Computed values

bismuthyl fluoride (BiOF) (space group Imm2); DFT (PBE); total magnetic moment: 0.00 μB/formula unit
RbRh₂As₂ (space group I4/mmm); r²SCAN+rVV10; total magnetic moment: 0.00 μB/formula unit
PdNi2AgCu2 (space group Cmmm); rMS-RPBEl (remark: another spin order may be lower); total magnetic moment: 1.28 μB/formula unit
Ba₃Ir₄Zn₄ (space group I-43m); r2SCAN meta-GGA; total magnetic moment: 0.00 μB/formula unit
Tm4Ir7Ge6 (space group Im-3m); r2SCAN meta-GGA (remark: 4f moments left out); total magnetic moment: 0.00 μB/formula unit
Al₇Ta₁₆NbO₄₈ (space group Cmmm); r2SCAN meta-GGA; total magnetic moment: 0.00 μB/formula unit
chalcopyrite InGaP₂ (space group I-42d); r2SCAN meta-GGA; total magnetic moment: 0.00 μB/formula unit
DyTi₂In₄ (space group I4/mmm); DFT (PBEsol) (remark: another spin order may be lower); total magnetic moment: 4.59 μB/formula unit
cerium brannerite (CeTi₂O₆); r²SCAN+rVV10; total magnetic moment: 0.00 μB/formula unit
MnCrFe₄Pt₂Pd₄ (space group P-1); r2SCAN meta-GGA (remark: another spin order may be lower); total magnetic moment: 21.47 μB/formula unit
Sr₃P₂H₄ (space group Pna2₁); r²SCAN+rVV10; total magnetic moment: 0.00 μB/formula unit
TaSbO₄F₂ (space group P-1); r2SCAN meta-GGA; total magnetic moment: 0.00 μB/formula unit
IrAsBr (space group P-3m1); r²SCAN+D4; total magnetic moment: 0.00 μB/formula unit
BaZn₂Si₂O₇ (space group Cmcm); r²SCAN+rVV10; total magnetic moment: 0.00 μB/formula unit
FeNiSe4 (space group P21/c); WC; total magnetic moment: 0.14 μB/formula unit
Au₂O(PO₄) (space group P-1); r²SCAN+rVV10; total magnetic moment: 0.00 μB/formula unit